Simulation summary

crystal; space group; functional; remark; energy of mixing from SrF2 and SrCl2 in the Fm-3m structure [meV/atom]
Sr2ClF3; Pn-3m, cubic; r²SCAN; doubtful: it includes the strain energy of another functional's geometry; 209.6